When P42/nmc Nb4O5(100) on I-42d AgAlS2(110) is calculated with r2SCAN+rVV10 with HSE06 band edges (remark: this method failed a lab check: a barrier's change between two metals on one substrate), the electron barrier is 1.48 eV and the hole barrier is 1.71 eV. We ran r2SCAN+rVV10 with HSE06 band edges on ThGe(100) on top of CdCN$_2$(01$\bar{1}$2) (remark: this method failed a lab check: a barrier's change between two metals on one substrate) and found that its electron barrier is 1.82 eV and its hole barrier is 1.78 eV. When the WB–N-terminated diamond(001) interface is calculated with r2SCAN with HSE06 band edges (remark: this method failed its lab check), the electron barrier is 3.19 eV and the hole barrier is 2.11 eV. When TiIr3 on 3C-SiC(110) is calculated with r2SCAN with HSE06 band edges (remark: this method failed its lab check), the electron barrier is 0.63 eV and the hole barrier is 1.59 eV. We ran r2SCAN with HSE06 band edges on the Ni$_5$Ga$_3$–F-terminated diamond(110) interface (remark: this method failed its lab check) and found that its electron barrier is 0.70 eV and its hole barrier is 4.59 eV. We ran r2SCAN+rVV10 with HSE06 band edges on HoS(100) on top of Sb$_2$S$_3$(100) (remark: this method failed a lab check: a barrier's change between two metals on one substrate; 4f levels left out) and found that its electron barrier is 0.14 eV and its hole barrier is 1.65 eV. When the Ti$_5$Si$_3$–Si(110) interface, with Be segregated at the interface is calculated with r2SCAN with HSE06 band edges (remark: this method failed its lab check), the electron barrier is 0.73 eV and the hole barrier is 0.39 eV. We ran r2SCAN+rVV10 with HSE06 band edges on TiN(100) on top of KO(010), fit 2 (remark: this method failed a lab check: a barrier's change between two metals on one substrate) and found that its electron barrier is 0.947 eV and its hole barrier is 3.29 eV. We ran r2SCAN with HSE06 band edges on the WC–InAlAs$_2$(001) interface (remark: this method failed a lab check: a barrier's change between two contacts on one III–V crystal; this method failed a lab check: a barrier's change between two nitrides or other such compounds on Si or Ge) and found that its electron barrier is 0.42 eV and its hole barrier is 0.94 eV. We ran r2SCAN with HSE06 band edges on SrGe on SiGe(110) and found that its electron barrier is 0.53 eV and its hole barrier is 0.50 eV. We ran r2SCAN with HSE06 band edges on Hf on GaSb(110) (remark: this method failed a lab check: a barrier's change between two contacts on one III–V crystal; this method failed a lab check: a barrier's change between two nitrides or other such compounds on Si or Ge) and found that its electron barrier is 0.269 eV and its hole barrier is 0.268 eV. When Sn(100) on Sc2Si2O7(110) (thortveitite structure) is calculated with r2SCAN+rVV10 with HSE06 band edges, the electron barrier is 1.82 eV. We ran r2SCAN with HSE06 band edges on the PtZn–InAlAs$_2$(001) interface (remark: this method failed its lab check) and found that its electron barrier is 0.51 eV and its hole barrier is 0.85 eV. When Ho(10$\bar{1}$0) on top of Mg$_3$BN$_3$(10$\bar{1}$0) is calculated with r2SCAN+rVV10 with HSE06 band edges (remark: this method failed a lab check: a barrier's change between two metals on one substrate; 4f levels left out), the electron barrier is 0.274 eV and the hole barrier is 2.30 eV. When P-6m2 LiPd(10-10) on I-42m Cu2ZnSiTe4(001) is calculated with r2SCAN+rVV10 with HSE06 band edges (remark: this method failed a lab check: a barrier's change between two metals on one substrate), the electron barrier is 0.53 eV and the hole barrier is 0.35 eV. When Ti$_2$AlC(0001) on top of InAs(110) is calculated with r2SCAN+rVV10 with HSE06 band edges (remark: this method failed a lab check: a barrier's change between two metals on one substrate), the electron barrier is -0.60 eV and the hole barrier is 0.89 eV.